First-principles data

With r²SCAN+rVV10, we obtain for Al(SeO$_3$)$_2$·2H$_2$O (space group P2$_1$/c) a conventional cell volume of 322.8 Å³ and a number of atoms in the cell of 30. Calculations on NaPd (space group Fd-3m) with r²SCAN yield a volume of the unit cell of 283.7 Å³ and a number of atoms in the cell of 16. With GGA-PBEsol, we obtain for Ga$_6$InAlN$_8$ (space group P1) (remark: doubtful: it relaxed to a cell whose proportions differ from the given one's by over 8%) a cell volume of 187.6 Å³ and a number of formula units Z of 1. With PET-OMat-S (machine-learned potential), we obtain for Sn$_2$La$_5$Ge (space group Pbam) a unit cell volume of 530.7 Å³ and a number of atoms in the cell of 16. Calculations on Ag$_2$BaSiSe$_4$ (space group I222) with r²SCAN+rVV10 yield a volume of the unit cell of 412.3 Å³ and a number of formula units Z of 2. With GGA-PBEsol, we obtain for CrMo$_2$W (space group F$\bar{4}$3m) a unit-cell volume (Z = 4) of 231.2 Å³. Calculations on AlNi$_2$Mg (space group P4/mmm) with r²SCAN+rVV10 yield a volume of the unit cell of 50.53 Å³ and a number of atoms in the cell of 4. With GGA-PBEsol, we obtain for ordered Hf$_{1.5}$Ti$_{1.5}$Al$_{0.5}$In$_{0.5}$ (space group Pmm2) a volume of the conventional unit cell (8 atoms) of 150.8 Å³ and a volume per atom of 18.86 Å³. With WC, we obtain for Sr3PbH2 (space group Cmcm) a unit cell volume (24 atoms) of 637.0 Å³. Calculations on AlB$_2$P$_3$ (space group R32) with GGA-PBE yield a unit-cell volume (hexagonal axes) of 642.4 Å³ and a number of formula units Z of 6. Calculations on SrBaAs$_2$ (space group P$\bar{6}$2m) with r²SCAN+rVV10 yield a cell volume V of 399.1 Å³ and a number of formula units Z of 3. Calculations on NbSe (space group P-6m2) with DFT-LDA yield a unit-cell volume (2 atoms) of 33.86 Å³ and a volume per atom of 16.93 Å³. With GGA-PBE, we obtain for Sn$_9$Rb$_2$Cs$_2$ (space group Imm2) a cell volume V of 1181 Å³, a number of atoms in the cell of 26 and a volume per atom of 45.41 Å³. Calculations on ordered KCl$_{0.8}$I$_{0.2}$ (space group P4/mmm) with GGA-PBE yield a volume of the unit cell (10 atoms) of 346.2 Å³. Calculations on AlCu$_2$Y$_2$ (space group Cmmm) with GGA-PBEsol yield a cell volume of 196.7 Å³ and a number of atoms in the cell of 10. Calculations on K3BiO4 (space group Pmn21) with GGA-PBE yield a unit cell volume (16 atoms) of 384.2 Å³ and a volume per atom of 24.01 Å³. With r²SCAN, we obtain for Ir$_4$Mn (space group I4/m) (remark: not the ground state) a volume of the conventional unit cell of 140.5 Å³, a number of formula units Z of 2 and a volume per atom of 14.05 Å³. With r²SCAN+rVV10, we obtain for Au$_2$Ba (space group P6/mmm) a unit cell volume (3 atoms) of 82.80 Å³. Calculations on Sc4NbP5 (space group I4/mmm) with r²SCAN yield a unit cell volume of 361.8 Å³ and a number of formula units Z of 2. With r²SCAN, we obtain for Al$_6$Ta$_7$ (space group R$\bar{3}$m) a unit cell volume (hexagonal axes, Z = 3) of 644.3 Å³ and a volume per atom of 16.52 Å³. With r²SCAN, we obtain for HfKBr$_2$Cl (space group Cmcm) a unit cell volume of 575.8 Å³ and a number of atoms in the cell of 20. Calculations on GaScN2 (space group Cm) with GGA-PBE yield a unit cell volume of 209.2 Å³ and a number of formula units Z of 4. Calculations on TaScFeO$_5$ (space group P2$_1$/c) with r²SCAN+U yield a volume of the unit cell (Z = 4) of 414.4 Å³. With PET-MAD-S 1.6 (machine-learned potential), we obtain for Al$_6$Cu$_3$Pt (space group Pm) a unit-cell volume (10 atoms) of 149.7 Å³. With r²SCAN+rVV10, we obtain for TiSc$_3$GeAs$_3$ (space group Pm$\bar{3}$m) a conventional cell volume of 156.1 Å³ and a number of formula units Z of 1. With r²SCAN, we obtain for WMg$_3$N$_3$ (space group Cmcm) a conventional cell volume (28 atoms) of 321.4 Å³. With r²SCAN, we obtain for ordered RbKSe$_{0.75}$S$_{0.25}$ (space group Pm) a conventional cell volume (12 atoms) of 422.6 Å³ and a volume per atom of 35.21 Å³. With GGA-PBEsol, we obtain for NbTaTiC$_3$ (space group I4mm) a unit cell volume (12 atoms) of 128.0 Å³. Calculations on cubic perovskite cesium calcium fluoride (space group Pm$\bar{3}$m) with RPBE yield a volume of the unit cell of 99.92 Å³ and a number of atoms in the cell of 5. With rVV10, we obtain for Cr$_2$TiS$_6$ (space group C2/m) a unit cell volume (Z = 2) of 328.2 Å³. With HSE, we obtain for PtHfSr$_2$O$_6$ (space group C2/m) a unit cell volume (Z = 2) of 256.8 Å³ and a volume per atom of 12.84 Å³. With GGA-PBEsol, we obtain for Ta2TiC3 (space group Immm) a unit cell volume (Z = 2) of 127.7 Å³.